DFT results

1. Bi2ZnNiO6 [P2_1/c]: r2SCAN+U mean Bader effective charge QB of Bi 2.17 e, mean Bader effective charge QB of Zn 1.36 e, mean Bader effective charge QB of Ni 1.35 e, mean Bader effective charge QB of O -1.17 e
2. Cr3SeI7 [P3m1]: r2SCAN+U+rVV10 mean Bader effective charge QB of Cr 1.24 e, mean Bader effective charge QB of Se -0.71 e, mean Bader effective charge QB of I -0.43 e